r2SCAN+rVV10 gives KNaZnPb (#11) a total spin moment of 0.00 μB per formula unit.
r2SCAN gives Nb3Fe20B6 (Fm-3m) a magnetic moment per formula unit of 42.94 μB.
rVV10+U gives Pr$_2$ZnSi (#123) (remark: another spin order may be lower) a total magnetic moment per formula unit of 4.15 μB.
r2SCAN gives Ca$_4$Pd$_3$Ag (#229) a total magnetic moment per formula unit of 0.00 μ_B.